Calculated properties

Crystal & Space group & Method & Result \\
\hline
Tl$_2$Pt$_5$S$_6$ & P2$_1$/c, monoclinic & r2SCAN meta-GGA & energy above the hull (EAH) 0.0 meV/atom; cohesive energy 4.41 eV per atom; mass per unit volume 9.58 g/cc; formation enthalpy with spin-orbit coupling -0.504 eV per atom \\
Ba2GeSb2 & P21/c & r2SCAN+rVV10 & energy above the hull (EAH) 0.0 meV/atom; cohesive energy 3.80 eV per atom; mass per unit volume 5.41 g/cc; formation enthalpy with spin-orbit coupling -0.985 eV per atom \\
LiCaInN$_2$ & P2$_1$/c, monoclinic & r2SCAN meta-GGA & energy above the hull (EAH) 1 meV/atom; cohesive energy 3.74 eV per atom; mass per unit volume 4.68 g/cc \\
FrAm(PO$_4$)$_2$ & C2/m, monoclinic & r2SCAN meta-GGA & energy above the hull (EAH) 65 meV/atom; mass per unit volume 5.01 g/cc; formation enthalpy with spin-orbit coupling -2.486 eV per atom \\
Li4CoAlO6 & C2 & r2SCAN+U & energy above the hull (EAH) 35 meV/atom; mass per unit volume 3.60 g/cc \\
Y4TiSi2O9F6 & Cmcm & r2SCAN meta-GGA & energy above the hull (EAH) 0.0 meV/atom; cohesive energy 6.64 eV per atom; mass per unit volume 4.29 g/cc \\
Li$_2$Ba$_2$NpS$_5$ & C2/m, monoclinic & r2SCAN meta-GGA & energy above the hull (EAH) 0.0 meV/atom; cohesive energy 4.69 eV per atom; mass per unit volume 4.64 g/cc; formation enthalpy with spin-orbit coupling -2.054 eV per atom \\
Cs$_2$TcI$_2$Br$_4$ & I4/mmm, tetragonal & r2SCAN+rVV10 & energy above the hull (EAH) 7 meV/atom; cohesive energy 3.13 eV per atom; mass per unit volume 4.80 g/cc; formation enthalpy with spin-orbit coupling -1.232 eV per atom \\
BaLaCoO$_4$ & P2$_1$2$_1$2$_1$, orthorhombic & r2SCAN+U & energy above the hull (EAH) 0.0 meV/atom; mass per unit volume 6.25 g/cc \\
MnCrO4 & P21/c & r2SCAN+U & energy above the hull (EAH) 88 meV/atom; mass per unit volume 3.77 g/cc \\
Cs$_{10}$O$_3$Br$_4$ & I4/mmm, tetragonal & r2SCAN+rVV10 & energy above the hull (EAH) 62 meV/atom; cohesive energy 2.88 eV per atom; mass per unit volume 4.30 g/cc \\
Cs$_3$LaBi$_2$Se$_6$ & C2/m, monoclinic & r2SCAN+rVV10 & energy above the hull (EAH) 0.0 meV/atom; cohesive energy 3.64 eV per atom; mass per unit volume 5.77 g/cc; formation enthalpy with spin-orbit coupling -1.263 eV per atom \\
RbCrPuO6 & P21 & r2SCAN+U & energy above the hull (EAH) 41 meV/atom; mass per unit volume 4.70 g/cc \\
CsRb$_2$MnO$_4$ & I$\bar{4}$2m, tetragonal & r2SCAN+U & energy above the hull (EAH) 52 meV/atom; mass per unit volume 4.08 g/cc \\
GeTa2O6 & Cc & r2SCAN meta-GGA & energy above the hull (EAH) 18 meV/atom; cohesive energy 6.78 eV per atom; mass per unit volume 7.74 g/cc; formation enthalpy with spin-orbit coupling -2.685 eV per atom \\
Ag$_2$Zn$_2$TeO$_6$ & C2/m, monoclinic & r2SCAN meta-GGA & energy above the hull (EAH) 30 meV/atom; cohesive energy 3.60 eV per atom; mass per unit volume 6.18 g/cc; formation enthalpy with spin-orbit coupling -1.044 eV per atom \\
SnP4O12 & C2/c & r2SCAN meta-GGA & energy above the hull (EAH) 38 meV/atom; cohesive energy 5.14 eV per atom; mass per unit volume 3.31 g/cc; formation enthalpy with spin-orbit coupling -2.149 eV per atom \\
Tc(CO)$_3$(OH)·H$_2$O & I$\bar{4}$, tetragonal & r2SCAN+rVV10 & energy above the hull (EAH) 107 meV/atom; cohesive energy 5.23 eV per atom; mass per unit volume 2.51 g/cc \\
Ca2PuO5 & C2/c & r2SCAN+U & energy above the hull (EAH) 21 meV/atom; mass per unit volume 5.60 g/cc \\
ZnVSi$_2$O$_6$ & C2/c, monoclinic & r2SCAN+U & energy above the hull (EAH) 39 meV/atom; mass per unit volume 3.99 g/cc \\
C$_{15}$H$_{13}$NO & Cc, monoclinic & r2SCAN+rVV10 & energy above the hull (EAH) 137 meV/atom; cohesive energy 5.23 eV per atom; mass per unit volume 1.38 g/cc \\
SnHCl$_3$ & P2$_1$/c, monoclinic & r2SCAN+rVV10 & energy above the hull (EAH) 30 meV/atom; cohesive energy 2.90 eV per atom; mass per unit volume 2.84 g/cc; formation enthalpy with spin-orbit coupling -0.948 eV per atom \\
Ca$_4$As$_2$Te & Fd$\bar{3}$m, cubic & r2SCAN+rVV10 & energy above the hull (EAH) 107 meV/atom; cohesive energy 3.94 eV per atom; mass per unit volume 2.99 g/cc; formation enthalpy with spin-orbit coupling -1.441 eV per atom \\
C$_{17}$H$_{12}$F$_4$O & P$\bar{1}$, triclinic & r2SCAN+rVV10 & energy above the hull (EAH) 318 meV/atom; cohesive energy 5.10 eV per atom; mass per unit volume 1.56 g/cc \\